{"compound": "InAlO₃", "space_group": "No. 161", "method": "PBE+D3", "electron effective mass [m₀]": 0.27}
{"compound": "rocksalt calcium sulfide", "space_group": "No. 225", "system": "uniaxially strained by +2% along [001], zero transverse strain", "method": "DFT (PBEsol)", "remark": "doubtful", "electron effective mass [m₀]": 0.41}
{"compound": "B₂NP", "space_group": "No. 115", "method": "MS2", "electron effective mass [m₀]": 0.30}
{"compound": "K₃AgCl₄", "space_group": "No. 221", "method": "DFT (PBEsol)", "electron effective mass [m₀]": 0.37}
{"compound": "GaAl₂N₃", "space_group": "No. 139", "system": "uniaxially strained by +3% along [100], zero transverse strain", "method": "DFT (PBEsol)", "remark": "doubtful", "electron effective mass [m₀]": 0.35}
{"compound": "BiI₂Cl", "space_group": "No. 71", "method": "r2SCAN+rVV10", "electron effective mass [m₀]": 0.25}
{"compound": "Sr2ZnN2", "space_group": "I4/mmm", "method": "PBE+D3(BJ)", "electron effective mass [m₀]": 0.34}
{"compound": "NaCl-type rubidium iodide", "method": "GLLB-SC", "electron effective mass [m₀]": 0.37, "lab value": "electron mass = 0.72 m_e (polaron mass, cyclotron resonance)"}
{"compound": "GeNCl", "space_group": "No. 29", "method": "DFT (r2SCAN)", "electron effective mass [m₀]": 0.45}
{"compound": "K₂AgSb", "space_group": "No. 63", "method": "DFT (r2SCAN)", "electron effective mass [m₀]": 0.42}
{"compound": "Cu₂SO₄ (copper(I) sulfate)", "space_group": "No. 70", "method": "r2SCAN+D4", "electron effective mass [m₀]": 0.85}
{"compound": "GaP (gallium phosphide)", "system": "(001)-plane biaxial strain: -2.4%", "method": "DFT (LDA)", "electron effective mass [m₀]": 0.31, "lab value": "unstrained GaP (F-43m): electron mass = 0.35 m_e (298 K)"}